formula, functional, result
SiH/WSTe vdW heterojunction, r2SCAN+rVV10, interlayer binding energy per unit area 10.15 meV/Å^2; interface spacing 3.002 Å; interfacial dipole step ΔV 0.009 eV
Sb2Te3/BiBrTe vdW heterojunction, r2SCAN+rVV10, interlayer binding energy per unit area 13.07 meV/Å^2; interface spacing 3.657 Å
MoS2/BiI3 vdW heterojunction, r2SCAN+rVV10, interlayer binding energy per unit area 12.44 meV/Å^2; interface spacing 3.55 Å; interfacial dipole step ΔV 0.075 eV
PdS2/WS2 vdW heterojunction, r2SCAN+rVV10, interlayer binding energy per unit area 16.6 meV/Å^2; interface spacing 3.24 Å; interfacial dipole step ΔV -0.0261 eV
SnSe2/SnS2 vdW heterojunction, r2SCAN+rVV10, interlayer binding energy per unit area 12.20 meV/Å^2; interface spacing 3.472 Å; interfacial dipole step ΔV 0.00 eV
YOBr/WSi2N4 vdW heterojunction, r2SCAN+rVV10, interlayer binding energy per unit area 15.2 meV/Å^2; interface spacing 3.40 Å; interfacial dipole step ΔV 0.00443 eV
ZrS3/WSe2 vdW heterojunction, r2SCAN+rVV10, interlayer binding energy per unit area 17.28 meV/Å^2; interface spacing 3.479 Å; interfacial dipole step ΔV 0.01 eV
MoSSe/PdSe2 vdW heterojunction, r2SCAN+rVV10, interlayer binding energy per unit area 16.06 meV/Å^2; interface spacing 3.381 Å; interfacial dipole step ΔV -0.032 eV